compound & symmetry & theory & result \\
\hline
H1 S1 Sc1 Se1 & Cmc2$_1$, no. 36 & r²SCAN+D3(BJ) & unit cell volume 344.5 Å³; number of atoms in the cell 16; volume per atom 21.53 Å³ \\
Hg4 Mg2 S1 Se5 & P1, no. 1 & PET-MAD-S 1.6 (machine-learned potential) & volume of the conventional unit cell 335.5 Å³; number of formula units Z 1 \\
magnesium boron nitride (Mg$_3$BN$_3$) & P$\bar{6}$m2, no. 187 & r²SCANh & conventional cell volume 86.10 Å³; number of atoms in the cell 7 \\
aluminum antimonide (AlSb) & P4/mmm, no. 123 & DFT (LDA) & cell volume (Z = 1) 43.12 Å³ \\
Al2 Ga1 Mo1 Sc2 & C2/m, no. 12 & DFT (LDA) & cell volume 202.4 Å³; number of atoms in the cell 12 \\
bismuth trichloride (BiCl$_3$) & Pm$\bar{3}$m, no. 221 & DFT (PBEsol) & cell volume 154.9 Å³; number of formula units Z 1; volume per atom 38.71 Å³ \\
Cr3 Ge1 P1 & Cmcm, no. 63 & DFT (PBEsol) & cell volume V (Z = 4) 263.5 Å³ \\
K4Au2SbAs & Amm2 & r²SCAN+rVV10 & volume of the conventional unit cell 493.9 Å³; number of formula units Z 2 \\
Cd1 Ge2 Mg3 & Pn$\bar{3}$m, no. 224 & DFT (PBEsol) & cell volume 260.3 Å³; number of formula units Z 2 \\
gallium monoxide (GaO) & Immm, no. 71 & hybrid DFT (HSE06) & unit cell volume (8 atoms) 108.3 Å³ \\
Co3 Si1 Sn3 & Cm, no. 8 & PET-OMAD-S (machine-learned potential) & volume of the conventional unit cell (Z = 2) 226.3 Å³ \\
Sn3Hg3Se2Te4 & Cm & rev-vdW-DF2 & volume of the unit cell (24 atoms) 683.1 Å³ \\